DFT results

HSE run on calcite-type AlBO3 in No. 167 finished: computed least direct gap = 8.09 eV, density = 3.61 g/cm³, energy above competing phases = 26 meV/atom
BEEF-vdW run on RhCo3Ag2 in Amm2 finished: net magnetic moment = 1.0 μB/atom